r²SCAN gives Pb2CdSnTe4 (space group I4/mmm) an energy relative to the P4mm order with 29% unlike pairs of 1.082 meV/atom. r2SCAN+rVV10 predicts that Ge2Si2O7 (space group C2/c) (partner: Ag(001), face: (0 0 1)) has a work of adhesion to Ag(001) by r2SCAN+rVV10 of 1.82 J/m², a wetting ratio with Ag(001) by r2SCAN+rVV10 of 0.71 and an energy of the interface with Ag(001) by r2SCAN+rVV10 of 0.88 J/m². r2SCAN+rVV10 gives BaCa2Te3 (space group P-3m1) a rms displacement along one axis at 0 K (Ba) of 0.040 Å, a rms displacement along one axis at 0 K (Ca) of 0.055 Å and a rms displacement along one axis at 0 K (Te) of 0.041 Å. optB88-vdW gives Mg2NiAg (space group Fm-3m) a density of states within about 0.4 eV of the Fermi level of 0.430 states/eV per atom. WC predicts that Zr2InN (space group P63/mmc) (+2% biaxial strain in the (11-20) plane) has a density of states within about 0.2 eV of the Fermi level of 0.426 states/eV per atom. r2SCAN+rVV10 predicts that the cubic LaB6(111)/cubic ThRh3(111) interface has a work of separation of 4.31 J/m², a shortest distance across of 2.24 Å and a contact potential of 0.00468 eV. r2SCAN+rVV10 gives the Ta(110)/AlF3(10−10) interface a spacing of 1.90 Å. r²SCAN predicts that the (010) face of MgZr8 (space group Cmcm) has a surface energy of 1.7 J/m2.